Calculated properties

F1 S1 Tb1 (space group P4/nmm) was studied in r2SCAN meta-GGA, where its electron Frohlich coupling equals 1.40, its electron polaron binding equals 62 meV, its electron polaron mass equals 0.50 m_e, its hole Frohlich coupling equals 1.92, its hole polaron binding equals 86 meV and its hole polaron mass equals 1.1 m_e.
Within r2SCAN+rVV10 and r2SCAN, Ba2 S3 Sr1 (space group P-3m1) is found to have an electron Frohlich coupling of 2.00, an electron polaron binding of 68 meV, an electron polaron mass of 0.67 m_e, a hole Frohlich coupling of 2.78, a hole polaron binding of 96 meV and a hole polaron mass of 1.5 m_e.
MgInGaO4 (space group R3m) was studied in r2SCAN meta-GGA, where its electron Frohlich coupling equals 1.19, its electron polaron binding equals 89 meV, its electron polaron mass equals 0.34 m_e and its mean longitudinal polar phonon equals 73 meV.
Within r2SCAN meta-GGA, La2Mo2O9 (space group P1) is found to have an electron Frohlich coupling of 7.90 and a mean longitudinal polar phonon of 51 meV.
Within r2SCAN+rVV10 and r2SCAN, CuH10C10P2O2I (space group C2) is found to have an electron Frohlich coupling of 1.71, an electron polaron binding of 56 meV, an electron polaron mass of 5.0 m_e, a hole Frohlich coupling of 1.26, a hole polaron binding of 42 meV and a mean longitudinal polar phonon of 33 meV.
Cu2B2SeS3 (space group C2) was studied in r2SCAN meta-GGA, where its electron Frohlich coupling equals 0.172, its electron polaron binding equals 11 meV, its electron polaron mass equals 0.46 m_e, its hole Frohlich coupling equals 0.211 and its hole polaron binding equals 13 meV.
B1 Ca3 O3 Sb1 (space group P6₃/mmc) was studied in r2SCAN meta-GGA, where its electron Frohlich coupling equals 2.00, its electron polaron binding equals 86 meV, its electron polaron mass equals 1.1 m_e, its hole Frohlich coupling equals 2.45, its hole polaron binding equals 106 meV and its hole polaron mass equals 2.6 m_e.
ordered Cd₀.₆Zn₀.₄Te₀.₂Se₀.₈ (space group Imm2) was studied in r2SCAN+rVV10 and r2SCAN, where its electron Frohlich coupling equals 0.348, its electron polaron binding equals 9.0 meV, its electron polaron mass equals 0.11 m_e, its hole Frohlich coupling equals 1.01, its hole polaron binding equals 26 meV and its hole polaron mass equals 0.73 m_e.
Al4 O12 Sb2 Sr1 (space group I4/m) was studied in r2SCAN meta-GGA, where its electron Frohlich coupling equals 2.49, its electron polaron binding equals 154 meV, its electron polaron mass equals 0.73 m_e, its hole Frohlich coupling equals 5.08, its hole polaron binding equals 328 meV and its hole polaron mass equals 7.8 m_e.
Within r2SCAN meta-GGA, Nd1 O4 Sb1 (space group P2₁/c) is found to have an electron Frohlich coupling of 1.99, an electron polaron binding of 126 meV, an electron polaron mass of 0.80 m_e and a mean longitudinal polar phonon of 62 meV.
BaSn2S5 (space group Pccn) was studied in r2SCAN+rVV10 and r2SCAN, where its electron Frohlich coupling equals 1.06, its electron polaron binding equals 32 meV, its electron polaron mass equals 0.45 m_e and its mean longitudinal polar phonon equals 30 meV.
Within r2SCAN meta-GGA, La2 O6 S1 (space group C2/c) is found to have an electron Frohlich coupling of 4.50, an electron polaron binding of 266 meV, an electron polaron mass of 5.3 m_e, a hole Frohlich coupling of 7.45 and a mean longitudinal polar phonon of 55 meV.
Sm2Be2GeO7 (space group P-421m) was studied in r2SCAN meta-GGA, where its electron Frohlich coupling equals 2.00, its electron polaron binding equals 139 meV, its electron polaron mass equals 0.76 m_e and its mean longitudinal polar phonon equals 68 meV.
hexagonal BiPO₄ (space group P3₁21) was studied in r2SCAN meta-GGA, where its electron Frohlich coupling equals 4.86, its electron polaron binding equals 255 meV and its mean longitudinal polar phonon equals 49 meV.
Within r2SCAN+rVV10 and r2SCAN, Br4 O1 Rb6 (space group R-3c) is found to have an electron Frohlich coupling of 3.31, an electron polaron binding of 70 meV, an electron polaron mass of 0.78 m_e, a hole Frohlich coupling of 22.7 and a mean longitudinal polar phonon of 20 meV.
Bi1 S6 Sb3 (space group P2₁/m) was studied in r2SCAN+rVV10 and r2SCAN, where its electron Frohlich coupling equals 1.34, its electron polaron binding equals 35 meV, its hole Frohlich coupling equals 2.71, its hole polaron binding equals 68 meV and its mean longitudinal polar phonon equals 25 meV.
Within r2SCAN meta-GGA, B2 Ba1 Mg2 O6 (space group P-1) is found to have an electron Frohlich coupling of 3.75, an electron polaron binding of 169 meV, an electron polaron mass of 1.2 m_e and a mean longitudinal polar phonon of 43 meV.
CaZn2P2 (space group P-3m1) was studied in r2SCAN meta-GGA, where its electron Frohlich coupling equals 0.595, its electron polaron binding equals 24 meV, its electron polaron mass equals 0.39 m_e, its hole Frohlich coupling equals 0.512, its hole polaron binding equals 21 meV and its hole polaron mass equals 0.39 m_e.
Ag2CdSiSe3S (space group Cm) was studied in r2SCAN+rVV10 and r2SCAN, where its electron Frohlich coupling equals 0.432, its electron polaron binding equals 10 meV, its electron polaron mass equals 0.16 m_e, its hole Frohlich coupling equals 1.11, its hole polaron binding equals 27 meV and its hole polaron mass equals 1.1 m_e.
Ga1 Na1 Te2 (space group I4/mcm) was studied in r2SCAN+rVV10 and r2SCAN, where its electron Frohlich coupling equals 0.749, its electron polaron binding equals 14 meV, its electron polaron mass equals 0.25 m_e, its hole Frohlich coupling equals 1.15, its hole polaron binding equals 22 meV and its hole polaron mass equals 0.61 m_e.
Within r2SCAN meta-GGA, F5 O2 Y3 (space group Pnma) is found to have an electron Frohlich coupling of 3.58, an electron polaron binding of 203 meV, an electron polaron mass of 1.5 m_e, a hole Frohlich coupling of 9.59 and a mean longitudinal polar phonon of 54 meV.
Within r2SCAN meta-GGA, B6 Ca1 O18 Sn1 Sr6 (space group R-3) is found to have an electron Frohlich coupling of 3.41, an electron polaron binding of 183 meV, an electron polaron mass of 1.4 m_e, a hole Frohlich coupling of 15.1 and a mean longitudinal polar phonon of 51 meV.
Within r2SCAN meta-GGA, chalcopyrite AgGaS₂ is found to have an electron Frohlich coupling of 0.404, an electron polaron binding of 15 meV, an electron polaron mass of 0.19 m_e, a hole Frohlich coupling of 0.854, a hole polaron binding of 33 meV and a mean longitudinal polar phonon of 38 meV.
O4 P1 Sb1 (space group P2₁/m) was studied in r2SCAN+rVV10 and r2SCAN, where its electron Frohlich coupling equals 5.68, its hole Frohlich coupling equals 3.61, its hole polaron binding equals 222 meV, its hole polaron mass equals 2.7 m_e and its mean longitudinal polar phonon equals 58 meV.